Calculated properties

1. Mg-doped (10^17.85 cm⁻³) cubic AlN alloyed with 5% cubic GaN, grown at 1400 °C under 10^−1 bar of hydrogen with an anion share of 1 and then annealed at 800 °C: r2SCAN (remark: hydrogen from H2 or its compound with the anion, whichever gives it the lower chemical potential) E_F (T = 300 K) 0.228 eV
2. AlN, doped with 10^16.5 cm⁻³ Be, grown at 650 °C with anion share 1 and 10^0 bar of hydrogen, annealed at 650 °C: r2SCAN (remark: hydrogen from H2 or its compound with the anion, whichever gives it the lower chemical potential) E_F (T = 300 K) 0.254 eV, acceptor transition level relative to the VBM 0.284 eV
3. AlN with 4% GaN, doped with 10^16.1 cm⁻³ Mg, grown at 1100 °C with anion share 1 and 10^0 bar of hydrogen, annealed at 600 °C: r2SCAN (remark: hydrogen from H2 or its compound with the anion, whichever gives it the lower chemical potential) E_F (T = 300 K) 0.277 eV, acceptor transition level relative to the VBM 0.305 eV
4. AlN with 5% GaN, doped with 10^15.6 cm⁻³ Mg, grown at 1100 °C with anion share 1: r2SCAN E_F (T = 300 K) 0.294 eV, acceptor transition level relative to the VBM 0.304 eV